{"compound": "In3Sn5", "space_group": "#47", "method": "r²SCAN", "nearest-neighbour In–Sn distance [Å]": 3.18, "d_NN(Sn–Sn) [Å]": 3.20}
{"compound": "theta-Al2O3", "system": "fluorine dopant on an oxygen site paired with a magnesium dopant on an aluminum site", "method": "HSE", "remark": "shallow levels aren't counted", "most positive stable net charge [e]": 1, "lowest stable net charge [e]": -2}
{"compound": "bcc Na(110)/hexagonal Tc(0001), coincidence cell 3", "method": "r2SCAN+rVV10", "work per unit area to separate the interface into two free surfaces [J m⁻²]": 1.44, "minimum distance across the interface d_min [Å]": 2.91, "work function of Na minus that of Tc [eV]": -1.82}
{"compound": "K2In2Sb2O", "space_group": "#12", "method": "HSE", "calculated band gap [eV]": 1.1}
{"compound": "NdCuS2", "space_group": "#14", "system": "neodymium-on-copper antisite defect, in the growth regime where the defect forms most readily", "method": "r2SCAN with HSE06 band edges", "energy of defect formation with the Fermi level at the gap centre [eV]": 3.31}
{"compound": "Cs3Nb2S11", "space_group": "P21/c", "method": "r2SCAN+rVV10", "energy above the ground-state hull [meV per atom]": 0.0, "E_coh [eV per atom]": 4.15, "calculated density [g/cm³]": 3.34}
{"compound": "MgO", "space_group": "#225", "system": "iron in an interstitial position", "method": "r2SCAN with HSE06 band edges", "remark": "further charges may be stable", "E_ZPL (hole capture, initial charge +1) [eV]": 3.47, "E_rel (h⁺ capture at q = +1) [eV]": 1.54, "average phonon energy for hole capture in charge state +1 [meV]": 61, "lower limit on the Huang–Rhys factor for hole capture by a center of charge +1": 25.2, "classical NMP hole-capture barrier (initial charge state +1) [eV]": 0.61, "PL peak position for radiative hole capture by the +1 charge state [eV]": 1.93}
{"compound": "Na4BaCl6", "space_group": "Cmcm", "system": "at 300 K", "method": "r2SCAN+rVV10", "cutoff frequency for 50% of the phonon heat transport [cm⁻¹]": 56, "cutoff frequency for 90% of the phonon heat transport [cm⁻¹]": 141}